Computed values

We ran DFT (PBEsol) on Co5Ni2 (space group C2/m) and found that its wavenumber of the lowest-lying optical phonon at the Brillouin zone centre (negative if imaginary) is 159.2 1/cm.
We ran r2SCAN with HSE06 band edges on Al on Zn's site in Zn2TaN3 (space group Cmc21) (in equilibrium with the phases into which the crystal would decompose) and found that its E_f(q = +1, EF = E_VBM) is -1.72 eV and its E_f(q = -1, EF = E_VBM) is 4.71 eV.
We ran r2SCAN meta-GGA on the NiPtIrO6(10-12) surface (space group P-31c) (half a layer of O termination above 2 O, half a layer of O and PtIr) and found that its surface energy is 1.23 J m-2.
We ran r2SCAN meta-GGA on AgAu (space group R-3m) and found that its shear modulus μ is 27 GPa and its modulus of elasticity is 75 GPa.